Computed values

## a-SiAlYON (33.3 at.% Si, 4.9 at.% Al, 2.9 at.% Y, 20 at.% O and 38.9 at.% N)
r2SCAN+rVV10 results
remark: a learned potential made the glass; this method failed its lab check; its conductivities tend to be low
AF thermal conductivity at 100 K: 0.438 W/(m·K)
AF thermal conductivity at 150 K: 0.697 W/(m·K)
AF thermal conductivity at 200 K: 0.893 W/(m·K)
AF thermal conductivity at 250 K: 1.04 W/(m·K)
AF thermal conductivity at 400 K: 1.30 W/(m·K)
AF thermal conductivity at 500 K: 1.39 W/(m·K)

## amorphous hafnium titanium tantalum oxide (Ti/(Hf+Ti+Ta) = 0.24, Ta/(Hf+Ti+Ta) = 0.17)
r2SCAN+rVV10 results
remark: a learned potential made the glass; this method failed its lab check; its conductivities tend to be low
AF thermal conductivity at 100 K: 0.390 W/(m·K)
AF thermal conductivity at 150 K: 0.553 W/(m·K)
AF thermal conductivity at 200 K: 0.680 W/(m·K)
AF thermal conductivity at 250 K: 0.775 W/(m·K)
AF thermal conductivity at 400 K: 0.932 W/(m·K)
AF thermal conductivity at 500 K: 0.983 W/(m·K)

## amorphous zinc magnesium aluminum oxide (Mg/(Zn+Mg+Al) = 0.27, Al/(Zn+Mg+Al) = 0.19)
r2SCAN+rVV10 results
remark: a learned potential made the glass; this method failed its lab check; its conductivities tend to be low
AF thermal conductivity at 100 K: 0.464 W/(m·K)
AF thermal conductivity at 150 K: 0.635 W/(m·K)
AF thermal conductivity at 200 K: 0.754 W/(m·K)
AF thermal conductivity at 250 K: 0.836 W/(m·K)
AF thermal conductivity at 400 K: 0.963 W/(m·K)
AF thermal conductivity at 500 K: 1.00 W/(m·K)

## a-HfSiON (33.8 at.% Hf, 4.6 at.% Si, 30.8 at.% O and 30.8 at.% N)
r2SCAN+rVV10 results
remark: a learned potential made the glass; this method failed its lab check; its conductivities tend to be low
AF thermal conductivity at 600 K: 0.933 W/(m·K)

## a-Se-As-Te (39 at.% As and 9 at.% Te, balance Se)
r2SCAN+rVV10 results
remark: a learned potential made the glass; this method failed its lab check; its conductivities tend to be low
AF thermal conductivity at 100 K: 0.135 W/(m·K)
AF thermal conductivity at 150 K: 0.143 W/(m·K)
AF thermal conductivity at 200 K: 0.146 W/(m·K)
AF thermal conductivity at 250 K: 0.148 W/(m·K)
AF thermal conductivity at 400 K: 0.150 W/(m·K)
AF thermal conductivity at 500 K: 0.151 W/(m·K)

## a-Si₀.₈₆₉B₀.₁₃₁:H (16 at.% H, mass density 2.262 g cm⁻³)
r2SCAN+rVV10 results
remark: a learned potential made the glass; this method failed its lab check; its conductivities tend to be low
AF thermal conductivity at 600 K: 0.723 W/(m·K)

## amorphous silicon boron germanium strontium oxide (B/(Si+B+Ge+Sr) = 0.28, Ge/(Si+B+Ge+Sr) = 0.12, Sr/(Si+B+Ge+Sr) = 0.08)
r2SCAN+rVV10 results
remark: a learned potential made the glass; this method failed its lab check; its conductivities tend to be low
AF thermal conductivity at 600 K: 0.800 W/(m·K)

## amorphous Y2Hf2O7
r2SCAN+rVV10 results
remark: a learned potential made the glass; this method failed its lab check; its conductivities tend to be low
AF thermal conductivity at 100 K: 0.428 W/(m·K)
AF thermal conductivity at 150 K: 0.586 W/(m·K)
AF thermal conductivity at 200 K: 0.699 W/(m·K)
AF thermal conductivity at 250 K: 0.777 W/(m·K)
AF thermal conductivity at 400 K: 0.897 W/(m·K)
AF thermal conductivity at 500 K: 0.932 W/(m·K)